Simulation summary

## Li₁₀ZnAgCu₂ in #5
r2SCAN+D3(BJ) results
formation energy: -0.03 eV per atom

## Au₂TaF₃ in #1
r2SCAN meta-GGA results
volume per atom: 15.9 Å³/atom

## Ag₂H₃C₆O₄SCl in #14, (100) surface
the study of adsorption in HSE06+D4 (starting from r2SCAN+rVV10's structures) results
energy of adsorption of CO from the D4-corrected HSE06 hybrid functional: -0.17 eV

## Cs3RbTl2F9 in P-3m1
r2SCAN meta-GGA results
volume per atom: 21.6 Å³/atom